Simulation summary

With SevenNet-0 (machine-learned potential), we obtain for Rh4CoAl5 (#123) a bulk modulus of 188 GPa.

Calculations on CrMn3 (#123) with r²SCAN yield a bulk modulus of 82 GPa.